First-principles data

HSE06 gives Rb4RhTeCl12 (No. 123) a largest unsigned sphere-projected magnetic moment among rhodium sites of 0.58 μB.
r2SCAN predicts that Ti2CoB2 (P4/mbm) has an absolute value of eQV_zz/h at the cobalt nucleus of 36.7 MHz, a Co NQR frequency ν_NQR (highest line) of 7.86 MHz, an EFG tensor eigenvalue Vzz for B of 0.26 ×10²¹ V/m², a (Vxx − Vyy)/Vzz at the B site of 0.69, an absolute value of eQV_zz/h at the boron nucleus of 0.259 MHz and a B NQR frequency ν_NQR (highest line) of 0.140 MHz.
r2SCAN+rVV10 with HSE06 band edges gives monolayer HfS2 on Mo(111) (remark: this method failed a lab check: a barrier's change between two contacts, against spectra) a φBn of 0.354 eV and a φBp of 1.699 eV.
r2SCAN gives Nb2V2W intermetallic (No. 63) a bulk modulus B of 181 GPa.
r2SCAN predicts that orthorhombic dinickel germanide (at 300 K) has a cubic-to-harmonic force ratio in percent at classical thermal displacements of 21, a percent 4-phonon contribution to τ⁻¹ of heat-carrying phonons of 11 and a coherences' conductivity κC as a percentage of total lattice thermal conductivity of 15.
r2SCAN gives HfZrPd (P4/mmm) a reflectance dip wavelength of 450 nm and a reflectance at the local minimum of the reflection spectrum of 54 %.
r2SCAN+U predicts that Tutton salt Cs2Fe(SO4)2·6H2O has a net magnetic moment μ of 0.13 μB per atom.
HSE06 predicts that Ba2IrCuO6 (I4/m) (+3% biaxial strain in the (100) plane, other dimensions held) (remark: doubtful) has a largest on-site spin moment of 0.752 μB.
r2SCAN gives the cesium rubidium gallium oxide CsRb2GaO3 (No. 12) an energy separation between the two highest valence bands of 0.00 eV.
HSE06 predicts that Hf on Ta's site in amorphous Ta2O5 (mean over sites) (remark: this method failed its lab check; a learned potential made the glass; the carrier often lies away from the defect) has a (1−/2−) defect level above the top of the valence band of 4.70 eV and a (1−/2−) defect level below the bottom of the conduction band of 0.19 eV.
r2SCAN gives CaAu8In3 intermetallic (No. 160) a mean atomic volume of 20.5 Å^3/atom.
r2SCAN+rVV10 predicts that RbAg2AsS4 (No. 23) has a mean Rb Bader volume of 24.8 Å^3, a mean Ag Bader volume of 22.2 Å^3, a mean As Bader volume of 14.2 Å^3 and a mean S Bader volume of 27.2 Å^3.
r2SCAN+SOC gives 1T-ZrS2 (P-3m1) (remark: The undoped crystal's own electrons and holes change the coefficient by 10 μV/K or more up to 10¹⁸ per cm³ at 900 K, and the second set's often at heavier doping and lower temperature too. Those values hang on the gap, and on giving electrons and holes the same relaxation time. r2SCAN usually makes a gap too narrow. HSE06 gives these bands a gap of 1.66 eV) a Seebeck coefficient Sa of the undoped material at 600 K of -697 μV/K, a Seebeck coefficient Sa of the undoped material at 900 K of -432 μV/K, an intrinsic Seebeck coefficient along the c axis at 600 K of 870 μV/K and an intrinsic Seebeck coefficient along the c axis at 900 K of 636 μV/K.
r2SCAN predicts that the nickel antimonide Ni8Sb (No. 139) has a 11 component of the elastic stiffness tensor in Voigt notation of 337 GPa, a 12 component of the elastic stiffness tensor in Voigt notation of 106 GPa, a 13 component of the elastic stiffness tensor in Voigt notation of 158 GPa, a 33 component of the elastic stiffness tensor in Voigt notation of 280 GPa, a 44 component of the elastic stiffness tensor in Voigt notation of 110 GPa and a 66 component of the elastic stiffness tensor in Voigt notation of 46.8 GPa.
r2SCAN+rVV10 predicts that the cesium yttrium neptunium sulfide Cs4Y3NpS8 (No. 166) has an energy above the convex hull of 5 meV per atom, a cohesive energy of the solid of 4.97 eV/atom and a density of 4.61 g/cm³.
HSE06+SOC gives electron carriers in barium bismuth indium oxide Ba4BiInO8 (No. 65) a Seebeck coefficient (1e+18 cm⁻³ doping, 300 K) of -409 μV/K, a Seebeck coefficient (1e+19 cm⁻³ doping, 300 K) of -218 μV/K, a Seebeck coefficient (1e+20 cm⁻³ doping, 300 K) of -72 μV/K and a Seebeck coefficient (1e+21 cm⁻³ doping, 300 K) of -25 μV/K.